First-principles data

r2SCAN+U predicts that Al1 O6 Ti1 U1 (P3̄1c) has a magnetic moment of 0.00 μB/formula unit.